{"formula": "rhombohedral Hg2Zn3S2Se3", "sg": "R3m, no. 160", "xc": "r2SCAN50", "unit-cell volume (hexagonal axes) [Å³]": 707.7, "number of atoms in the cell": 30, "volume per atom [Å³]": 23.59}
{"formula": "beta-Ag2Te", "xc": "LDA", "unit-cell volume (12 atoms) [Å³]": 252.4}
{"formula": "Heusler MgNi2In", "xc": "PBEsol", "unit-cell volume (16 atoms) [Å³]": 226.9}
{"formula": "orthorhombic Zr3NiPt2In2Sb", "sg": "Imm2, no. 44", "xc": "r2SCAN", "unit-cell volume [Å³]": 376.6, "number of formula units Z": 2}
{"formula": "trigonal CuAl2Se3Br2", "sg": "P-3m1, no. 164", "xc": "r2SCAN+rVV10", "unit-cell volume [Å³]": 408.6, "number of atoms in the cell": 16}
{"formula": "monoclinic In4PO4I", "sg": "C2/m, no. 12", "xc": "PET-OMAD-S (machine-learned potential)", "unit-cell volume [Å³]": 377.1, "number of atoms in the cell": 20}
{"formula": "rhombohedral Pb3ZnSTe3", "sg": "R3m, no. 160", "xc": "r2SCAN", "unit-cell volume (hexagonal axes) [Å³]": 712.4, "number of formula units Z": 3}
{"formula": "willemite-II Si3N4", "sg": "I-43d, no. 220", "xc": "PBEsol", "unit-cell volume (Z = 4) [Å³]": 269.2}
{"formula": "orthorhombic TiTaWMo", "sg": "Cmm2, no. 35", "xc": "EAM (force field)", "unit-cell volume [Å³]": 133.5, "number of atoms in the cell": 8}
{"formula": "tetragonal Hg3BeF4", "sg": "I-4, no. 82", "xc": "optB86b-vdW", "unit-cell volume [Å³]": 317.0, "number of formula units Z": 2}
{"formula": "hexagonal LiPt5", "sg": "P6/mmm, no. 191", "xc": "revPBE", "unit-cell volume [Å³]": 108.9, "number of atoms in the cell": 6}
{"formula": "hexagonal MnGa2GeO6", "sg": "P-6m2, no. 187", "xc": "PBEsol", "unit-cell volume [Å³]": 108.0, "number of formula units Z": 1}
{"formula": "Pb4S3Se3Te2", "sg": "P3m1", "xc": "rVV10", "unit-cell volume (12 atoms) [Å³]": 344.5, "volume per atom [Å³]": 28.71}
{"formula": "rhombohedral Mg2ScWS6", "sg": "R3, no. 146", "xc": "PET-OMAD-S (machine-learned potential)", "unit-cell volume (hexagonal axes, 30 atoms) [Å³]": 581.2}
{"formula": "trigonal ScTeI", "sg": "P3m1, no. 156", "xc": "r2SCAN+D3(BJ)", "unit-cell volume [Å³]": 99.84, "number of atoms in the cell": 3}
{"formula": "C14 Be2W", "sg": "P63/mmc", "xc": "LDA", "unit-cell volume [Å³]": 121.3, "number of atoms in the cell": 12, "volume per atom [Å³]": 10.11}